Simulation summary

When La2AgInSe5 (Pnma) is calculated with r2SCAN+rVV10, the electron effective mass along b is 0.28 m_e, the a-axis electron effective mass is 0.38 m_e and the effective electron mass in the c direction is 1.3 m_e.
We ran r2SCAN+rVV10 with HSE06 band edges on interstitial Li (Li_{i}) in h-BN (optimal growth conditions for forming the defect) (remark: further charges may be stable; The perfect crystal gains by a distortion that a defect or a carrier set off in another calculation, so it is probably unstable at 0 K, and these numbers are for the undistorted form) and found that its midgap formation energy is 0.03 eV.